crystal; symmetry; theory; heat capacity at 50 K and constant volume [J/(mol K)]; heat capacity at 100 K and constant volume [J/(mol K)]; heat capacity at 200 K and constant volume [J/(mol K)]; heat capacity at 298 K and constant volume [J/(mol K)]; heat capacity at 600 K and constant volume [J/(mol K)]; heat capacity at 1000 K and constant volume [J/(mol K)]
Sc4SeS5; C2/m; r²SCAN; 45; 127; 203; 226; 243; 247
La2Ti2O7; P21; r²SCAN; 35; 90; 173; 214; 256; 267